DFT results

| Formula | Symmetry | Theory | Result |
|---|---|---|---|
| orthorhombic CdHgO2 | Pmmn, No. 59 | optB88-vdW | conventional cell volume 113.6 Å³; number of formula units Z 2 |
| hexagonal V2IrC | P63/mmc, No. 194 | r2SCAN meta-GGA | cell volume V (Z = 2) 91.04 Å³ |
| BeCuAgCl4 | I-4 | GGA-PBEsol | volume of the unit cell (14 atoms) 307.9 Å³; volume per atom 21.99 Å³ |
| orthorhombic Be2SiS2Br4 | Ibam, No. 72 | r2SCAN meta-GGA | unit-cell volume (Z = 4) 1008 Å³ |
| orthorhombic Y2RhPdGa4 | Amm2, No. 38 | r2SCAN meta-GGA | conventional cell volume 291.2 Å³; number of formula units Z 2 |
| MnPdPt2 | P4/mmm | r²SCAN+rVV10 | unit cell volume 58.76 Å³; number of formula units Z 1 |
| ZrFeP | Pnma | r2SCAN meta-GGA | volume of the conventional unit cell 174.7 Å³; number of formula units Z 4; volume per atom 14.56 Å³ |
| orthorhombic La3Pd4Zn4 | Immm, No. 71 | r2SCAN meta-GGA | unit cell volume (22 atoms) 450.2 Å³ |
| trigonal B2NP | P3m1, No. 156 | DFT-LDA | unit cell volume 34.16 Å³; number of atoms in the cell 4 |
| cubic Heusler Ni2MnGa | - | r2SCAN meta-GGA | unit-cell volume (Z = 4) 192.0 Å³ |
| rhombohedral Gd2SiS | R-3m, No. 166 | GGA-PBE | cell volume (hexagonal axes, Z = 3) 288.7 Å³ |
| monoclinic Ni3Cd3Te4 | Pm, No. 6 | PET-OMat-S (machine-learned potential) | unit-cell volume (Z = 1) 239.3 Å³ |